DFT results

r2SCAN meta-GGA predicts that YCoIrGe₂ [I4̄m2, no. 119] has an average volume of yttrium atoms by Bader partitioning of 15.1 Å^3, an average volume of cobalt atoms by Bader partitioning of 13.3 Å^3, an average volume of iridium atoms by Bader partitioning of 21.5 Å^3 and an average volume of germanium atoms by Bader partitioning of 16.8 Å^3.
r2SCAN meta-GGA gives LiNbO₃ [Pbcm, no. 57] an average volume of lithium atoms by Bader partitioning of 3.3 Å^3, an average volume of niobium atoms by Bader partitioning of 9.0 Å^3 and an average volume of oxygen atoms by Bader partitioning of 13.6 Å^3.
r2SCAN meta-GGA gives ErCuSn [P6₃/mmc, no. 194] an average volume of erbium atoms by Bader partitioning of 16.9 Å^3, an average volume of copper atoms by Bader partitioning of 17.9 Å^3 and an average volume of tin atoms by Bader partitioning of 28.6 Å^3.
r2SCAN meta-GGA predicts that RhPtZn₆ [Pmm2, no. 25] has an average volume of rhodium atoms by Bader partitioning of 17.8 Å^3, an average volume of platinum atoms by Bader partitioning of 20.2 Å^3 and an average volume of zinc atoms by Bader partitioning of 12.0 Å^3.
r2SCAN meta-GGA gives BaSrLaBiO₆ [P222, no. 16] an average volume of barium atoms by Bader partitioning of 24.3 Å^3, an average volume of strontium atoms by Bader partitioning of 18.2 Å^3, an average volume of lanthanum atoms by Bader partitioning of 17.8 Å^3, an average volume of bismuth atoms by Bader partitioning of 12.4 Å^3 and an average volume of oxygen atoms by Bader partitioning of 15.6 Å^3.
r2SCAN meta-GGA predicts that La₅Sn₁₁ [Immm, no. 71] has an average volume of lanthanum atoms by Bader partitioning of 24.1 Å^3 and an average volume of tin atoms by Bader partitioning of 32.0 Å^3.
r2SCAN meta-GGA gives Zr₆Zn₂₃Si [Fm3̄m, no. 225] an average volume of zirconium atoms by Bader partitioning of 15.2 Å^3, an average volume of zinc atoms by Bader partitioning of 15.1 Å^3 and an average volume of silicon atoms by Bader partitioning of 22.5 Å^3.
r2SCAN meta-GGA predicts that Mn₃As₂ [Cmc2₁, no. 36] has an average volume of manganese atoms by Bader partitioning of 12.7 Å^3 and an average volume of arsenic atoms by Bader partitioning of 23.8 Å^3.
r2SCAN meta-GGA gives NiCuAl₂ [Fm3̄m, no. 225] an average volume of nickel atoms by Bader partitioning of 18.9 Å^3, an average volume of copper atoms by Bader partitioning of 16.8 Å^3 and an average volume of aluminum atoms by Bader partitioning of 6.7 Å^3.
r2SCAN meta-GGA predicts that ScCrN₂ [R3̄m, no. 166] has an average volume of scandium atoms by Bader partitioning of 8.2 Å^3, an average volume of chromium atoms by Bader partitioning of 8.1 Å^3 and an average volume of nitrogen atoms by Bader partitioning of 11.8 Å^3.
r2SCAN meta-GGA gives Ba₃Pd₈Pt [R3̄m, no. 166] an average volume of barium atoms by Bader partitioning of 23.0 Å^3, an average volume of palladium atoms by Bader partitioning of 19.1 Å^3 and an average volume of platinum atoms by Bader partitioning of 22.2 Å^3.
r2SCAN meta-GGA predicts that Sr₅CaZn₆ [Cmmm, no. 65] has an average volume of strontium atoms by Bader partitioning of 21.8 Å^3, an average volume of calcium atoms by Bader partitioning of 16.5 Å^3 and an average volume of zinc atoms by Bader partitioning of 35.9 Å^3.
r²SCAN+rVV10 gives C₁₄H₁₀O₅ [C2/c, no. 15] an average volume of carbon atoms by Bader partitioning of 9.9 Å^3, an average volume of hydrogen atoms by Bader partitioning of 5.3 Å^3 and an average volume of oxygen atoms by Bader partitioning of 16.5 Å^3.
r²SCAN+rVV10 gives C₁₂H₆F₂N₂O₄Zn [Fdd2, no. 43] an average volume of zinc atoms by Bader partitioning of 10.0 Å^3, an average volume of carbon atoms by Bader partitioning of 9.0 Å^3, an average volume of oxygen atoms by Bader partitioning of 17.0 Å^3, an average volume of nitrogen atoms by Bader partitioning of 14.2 Å^3, an average volume of hydrogen atoms by Bader partitioning of 5.5 Å^3 and an average volume of fluorine atoms by Bader partitioning of 14.9 Å^3.
r2SCAN meta-GGA predicts that Rb2IrAgH6 [P-3m1] has an average volume of rubidium atoms by Bader partitioning of 30.0 Å^3, an average volume of iridium atoms by Bader partitioning of 18.8 Å^3, an average volume of silver atoms by Bader partitioning of 25.4 Å^3 and an average volume of hydrogen atoms by Bader partitioning of 10.0 Å^3.
r²SCAN+rVV10 gives Cs₃HClF [P2₁/m, no. 11] an average volume of cesium atoms by Bader partitioning of 38.6 Å^3, an average volume of hydrogen atoms by Bader partitioning of 20.0 Å^3, an average volume of chlorine atoms by Bader partitioning of 40.0 Å^3 and an average volume of fluorine atoms by Bader partitioning of 17.5 Å^3.
r2SCAN meta-GGA predicts that Ca2GaSbO6 [P21/c] has an average volume of calcium atoms by Bader partitioning of 11.2 Å^3, an average volume of gallium atoms by Bader partitioning of 6.9 Å^3, an average volume of antimony atoms by Bader partitioning of 8.7 Å^3 and an average volume of oxygen atoms by Bader partitioning of 12.7 Å^3.
r²SCAN+rVV10 gives CsK2AgBr4 [Cmcm] an average volume of cesium atoms by Bader partitioning of 40.6 Å^3, an average volume of potassium atoms by Bader partitioning of 21.4 Å^3, an average volume of silver atoms by Bader partitioning of 24.2 Å^3 and an average volume of bromine atoms by Bader partitioning of 44.0 Å^3.
r2SCAN meta-GGA predicts that Ra₄AcIr₃O₁₂ [C2/m, no. 12] has an average volume of radium atoms by Bader partitioning of 26.9 Å^3, an average volume of actinium atoms by Bader partitioning of 20.3 Å^3, an average volume of iridium atoms by Bader partitioning of 11.5 Å^3 and an average volume of oxygen atoms by Bader partitioning of 13.5 Å^3.
r2SCAN meta-GGA predicts that Ca2HfZrN4 [P2/m] has an average volume of calcium atoms by Bader partitioning of 11.6 Å^3, an average volume of hafnium atoms by Bader partitioning of 10.8 Å^3, an average volume of zirconium atoms by Bader partitioning of 10.9 Å^3 and an average volume of nitrogen atoms by Bader partitioning of 15.1 Å^3.
r2SCAN meta-GGA gives NiAl [R3̄, no. 148] an average volume of nickel atoms by Bader partitioning of 17.9 Å^3 and an average volume of aluminum atoms by Bader partitioning of 5.9 Å^3.
r2SCAN meta-GGA predicts that NiPt [Pmmm, no. 47] has an average volume of nickel atoms by Bader partitioning of 10.3 Å^3 and an average volume of platinum atoms by Bader partitioning of 16.1 Å^3.
r2SCAN meta-GGA predicts that Ti2W [P-3m1] has an average volume of titanium atoms by Bader partitioning of 11.6 Å^3 and an average volume of tungsten atoms by Bader partitioning of 25.7 Å^3.
r²SCAN+rVV10 predicts that KLiCdSe2 [P3m1] has an average volume of potassium atoms by Bader partitioning of 21.2 Å^3, an average volume of lithium atoms by Bader partitioning of 3.9 Å^3, an average volume of cadmium atoms by Bader partitioning of 22.2 Å^3 and an average volume of selenium atoms by Bader partitioning of 40.6 Å^3.